Simulation summary

| Formula | Symmetry | Functional | Remark | Frequency of the strongest infrared line [cm⁻¹] |
|---|---|---|---|---|
| HfV₄O₁₂ | Pbcn | r2SCAN | with a line 82% as strong at 738 cm⁻¹ | 764 |